Calculated properties

Calculations on WCr2P3 [P-6m2, #187] with PBEsol yield a conventional cell volume of 76.33 Å³ and a number of atoms in the cell of 6.
Calculations on Hf3O [R-3c, #167] with PBEsol yield a conventional cell volume (hexagonal axes, Z = 6) of 402.4 Å³.
With r2SCAN, we obtain for RaAuF6 [P-1, #2] a conventional cell volume of 123.8 Å³ and a number of formula units Z of 1.
With EAM (force field), we obtain for Ta2WMo2 [Fmmm, #69] a conventional cell volume (20 atoms) of 331.1 Å³.
With MACE-MPA-0 (machine-learned potential), we obtain for body-centered cubic sodium a conventional cell volume of 73.23 Å³, a number of atoms in the cell of 2 and a volume per atom of 36.62 Å³.
Calculations on LaSc2Br3At6 [Cm] with PET-MAD-S 1.6+D3(BJ) (machine-learned potential) yield a conventional cell volume of 916.0 Å³ and a number of atoms in the cell of 24.
Calculations on Ba2YAgO4 [P4/mmm, #123] with HSE06 yield a conventional cell volume of 160.8 Å³, a number of atoms in the cell of 8 and a volume per atom of 20.11 Å³.
Calculations on CaHgBi [F-43m] with PBE+D3 yield a conventional cell volume (12 atoms) of 372.3 Å³.
With r2SCAN, we obtain for ZnSnPAs [I212121, #24] a conventional cell volume of 382.4 Å³ and a number of atoms in the cell of 16.
Calculations on Sc6Fe2Pd [Immm, #71] with r2SCAN yield a conventional cell volume of 711.0 Å³ and a number of atoms in the cell of 36.
Calculations on ZrSe2 (zirconium diselenide) [P63/mmc, #194] with PBE+D3(BJ) yield a conventional cell volume (6 atoms) of 146.5 Å³.
With SevenNet-l3i5+D3(BJ) (machine-learned potential), we obtain for LaCu2AlO4 [C2/m, #12] a conventional cell volume of 217.6 Å³ and a number of formula units Z of 2.
With HSE06, we obtain for Co3AlTiO8 [R-3m, #166] a conventional cell volume (hexagonal axes) of 363.9 Å³, a number of formula units Z of 3 and a volume per atom of 9.330 Å³.
Calculations on WO3 [Im-3] with vdW-DF3-opt2 yield a conventional cell volume of 411.6 Å³, a number of formula units Z of 8 and a volume per atom of 12.86 Å³.
Calculations on PdAg2I6 [P-31m, #162] with PET-MAD-S 1.6 (machine-learned potential) yield a conventional cell volume (9 atoms) of 287.5 Å³.
With PBEsol, we obtain for Cd4Hg2S4TeSe [P1, #1] (remark: doubtful: it relaxed to a cell whose proportions differ from the given one's by over 8%) a conventional cell volume (Z = 1) of 322.4 Å³ and a volume per atom of 26.86 Å³.
With LDA, we obtain for Si3Ge2 [R-3m, #166] a conventional cell volume (hexagonal axes) of 240.0 Å³ and a number of formula units Z of 3.
Calculations on TaNb2Ga [P4/mmm, #123] with PBEsol yield a conventional cell volume of 67.21 Å³, a number of atoms in the cell of 4 and a volume per atom of 16.80 Å³.
Calculations on URh2Ge2 [Fmmm, #69] with HSE06 yield a conventional cell volume (Z = 4) of 352.5 Å³.
With MACE-MPA-0 (machine-learned potential), we obtain for Na2IrF6 (sodium hexafluoroiridate(IV)) [P-31m, #162] a conventional cell volume (Z = 1) of 128.2 Å³ and a volume per atom of 14.24 Å³.
Calculations on Fe4Ni5P4 [I4/m, #87] with r2SCAN yield a conventional cell volume (Z = 2) of 325.5 Å³.
With MACE-MPA-0 (machine-learned potential), we obtain for In2MgPb [P63/mmc, #194] a conventional cell volume (Z = 2) of 236.3 Å³.
Calculations on TaS2 (tantalum disulfide) [Ama2, #40] with r²SCAN+rVV10 yield a conventional cell volume (156 atoms) of 3175 Å³ and a volume per atom of 20.35 Å³.
Calculations on ZrClF [P63/mmc, #194] with PBEsol yield a conventional cell volume of 133.1 Å³ and a number of formula units Z of 2.
Calculations on Mg6ScHf5N12 [P2/m, #10] with r2SCAN yield a conventional cell volume (24 atoms) of 267.6 Å³.
Calculations on La2ZnPdO6 [R-3, #148] with HSE06 yield a conventional cell volume (hexagonal axes) of 369.0 Å³ and a number of atoms in the cell of 30.
With PET-OMat-S (machine-learned potential), we obtain for Cd5Se2Te3 [I-4m2, #119] a conventional cell volume of 673.2 Å³ and a number of formula units Z of 2.
With PBEsol, we obtain for Sc2PtAg [Fm-3m, #225] a conventional cell volume of 290.1 Å³ and a number of atoms in the cell of 16.
Calculations on CdIn4Sb4Se [R3m, #160] with HSE06+D3 yield a conventional cell volume (hexagonal axes, 30 atoms) of 971.1 Å³.
Calculations on VWCr2 [Fm-3m, #225] with PET-OMAD-S (machine-learned potential) yield a conventional cell volume of 203.6 Å³ and a number of formula units Z of 4.
Calculations on LaMnSbO6 [P312, #149] with r2SCAN yield a conventional cell volume (9 atoms) of 118.9 Å³.
Calculations on MgPtCuZn [F-43m, #216] with r2SCAN yield a conventional cell volume (16 atoms) of 228.2 Å³.